DFT results

[r2SCAN] Ta4W3Pt (Pmmm): shortest Ta–W bond length = 2.74 Å, shortest Ta–Pt bond length = 2.80 Å
[r2SCAN+U+rVV10] Ba2CuCl6 (P2_1/c): shortest Cu–Cl bond length = 2.29 Å, shortest Ba–Cl bond length = 3.10 Å
[r2SCAN] HfZrSi (Fmmm): smallest silicon–silicon separation d_min = 2.62 Å, shortest Hf–Si bond length = 2.80 Å, shortest Zr–Si bond length = 2.82 Å
[r2SCAN] ScNi6Si4 (P-6m2): shortest Ni–Si bond length = 2.24 Å, shortest Sc–Si bond length = 2.82 Å
[r2SCAN] Cu2Cr3HfS8 (Pmna): shortest Cu–S bond length = 2.26 Å, shortest Cr–S bond length = 2.40 Å, shortest Hf–S bond length = 2.52 Å
[r2SCAN] ScHfSb (I4/mmm): smallest hafnium–hafnium separation d_min = 2.94 Å, shortest Sc–Sb bond length = 2.95 Å
[r2SCAN] Cr4Al8Si3 (P-1): shortest Cr–Si bond length = 2.27 Å, shortest Cr–Al bond length = 2.42 Å, shortest Al–Si bond length = 2.50 Å
[r2SCAN] Cr5MnIr6 (Immm): shortest Cr–Ir bond length = 2.65 Å, shortest Mn–Ir bond length = 2.66 Å
[r2SCAN] MgRuSi (P4/nmm): shortest Ru–Si bond length = 2.39 Å, shortest Mg–Si bond length = 2.77 Å
[r2SCAN] Sr2RuO5 (Pnma): shortest Ru–O bond length = 1.84 Å, shortest Sr–O bond length = 2.45 Å
[r2SCAN] Na2Zn3F8 (C2/m): shortest Zn–F bond length = 1.99 Å, shortest Na–F bond length = 2.25 Å
[r2SCAN] Li3As11 (Cm): smallest arsenic–arsenic separation d_min = 2.41 Å, shortest Li–As bond length = 2.59 Å